First-principles data

* Mg(O2)F2 (C2/m): r2SCAN+rVV10 11 component of the elastic stiffness tensor in Voigt notation 99.5 GPa, 12 component of the elastic stiffness tensor in Voigt notation 22.0 GPa, 13 component of the elastic stiffness tensor in Voigt notation 6.3 GPa, 22 component of the elastic stiffness tensor in Voigt notation 94.8 GPa, 23 component of the elastic stiffness tensor in Voigt notation 7.0 GPa, 33 component of the elastic stiffness tensor in Voigt notation 21.4 GPa
* NaCuPd2F8 (C2/m): r2SCAN+U atomic volume 13 Å³/atom
* TiCr3Ge2C2 (P3m1): r2SCAN meta-GGA ωp 3.35 eV, RMS Fermi velocity 3.22 ×10⁵ m/s, ρ0λ product 16.4 ×10⁻¹⁶ Ω m², lowest plasma frequency ωp 2.46 eV, Drude plasma energy (maximum over directions) 3.72 eV, figure of merit ρλ along the optimal transport axis 13.0 ×10⁻¹⁶ Ω m²
* SrLaPtAu (Amm2): r2SCAN meta-GGA Re εr at 633 nm wavelength 1.6, imaginary part of the relative permittivity at 633 nm 7.4